Simulation summary

compound & symmetry & method & result \\
\hline
Sr2PtGe3 & Pmm2 & r²SCAN & shear modulus 33.9 GPa; Young's modulus 85.9 GPa; Poisson ratio 0.27; density 6.58 g/cm³; hydrostatic bulk modulus 58.0 GPa; universal anisotropy index 0.57 \\
Pt6PdSr3B2 & R-3m & r²SCAN & shear modulus 60.3 GPa; Young's modulus 157 GPa; Poisson ratio 0.30; density 12.4 g/cm³; hydrostatic bulk modulus 131 GPa; universal anisotropy index 0.42 \\
WTiN2 & P4/mmm & r²SCAN & shear modulus 128 GPa; Young's modulus 342 GPa; Poisson ratio 0.33; density 11 g/cm³; hydrostatic bulk modulus 342 GPa; universal anisotropy index 2.2 \\
SnCd3Cs2Se6 & C2/c & r2SCAN+rVV10 & shear modulus 10 GPa; Young's modulus 26 GPa \\
FeCrAs & F-43m & r²SCAN & shear modulus 49.6 GPa; Young's modulus 122 GPa; Poisson ratio 0.23; density 6.67 g/cm³; hydrostatic bulk modulus 74.7 GPa; universal anisotropy index 0.09 \\
TcSc2Si2 & C2/m & r²SCAN & shear modulus 69 GPa; Young's modulus 174 GPa \\
AgAu2Sn4 & C2/m & r²SCAN & shear modulus 17.1 GPa; Young's modulus 47.0 GPa; Poisson ratio 0.37; density 9.57 g/cm³; hydrostatic bulk modulus 61.3 GPa; universal anisotropy index 3.4 \\
Zn4Ir2Li & I4/mmm & r²SCAN & shear modulus 56 GPa; Young's modulus 148 GPa \\
In5Rh6Hf & Cmmm & r²SCAN & shear modulus 69.0 GPa; Young's modulus 183 GPa; Poisson ratio 0.33; density 11.5 g/cm³; hydrostatic bulk modulus 175 GPa; universal anisotropy index 0.78 \\
Al3In2IrSc3 & P-62m & r²SCAN & shear modulus 59.7 GPa; Young's modulus 148 GPa; Poisson ratio 0.24; density 6.04 g/cm³; hydrostatic bulk modulus 92.5 GPa; universal anisotropy index 0.24 \\
PtMnCa2O6 & C2/m & r2SCAN+U & shear modulus 45.2 GPa; Young's modulus 125 GPa; Poisson ratio 0.39; density 6.40 g/cm³; hydrostatic bulk modulus 181 GPa; universal anisotropy index 17 \\
Zn2Ni4Ca3 & C2/m & r²SCAN & shear modulus 31.1 GPa; Young's modulus 81.4 GPa; Poisson ratio 0.31; density 4.91 g/cm³; hydrostatic bulk modulus 70.0 GPa; universal anisotropy index 0.91 \\